{"formula": "Ba5Sr3Ca2Zn2", "sg": "Imm2", "xc": "PET-OMat-S (machine-learned potential)", "unit cell volume [Å³]": 1149, "number of atoms in the cell": 24, "volume per atom [Å³]": 47.88}
{"formula": "B2 ZrIr", "xc": "OFR2", "unit cell volume (Z = 1) [Å³]": 35.26, "volume per atom [Å³]": 17.63}
{"formula": "TaGeP", "sg": "P4/nmm", "xc": "PET-MAD-S 1.6 (machine-learned potential)", "unit cell volume [Å³]": 95.47, "number of atoms in the cell": 6}
{"formula": "TiSb2O6F2", "sg": "P-3m1", "xc": "rev-vdW-DF2", "unit cell volume (Z = 1) [Å³]": 155.8}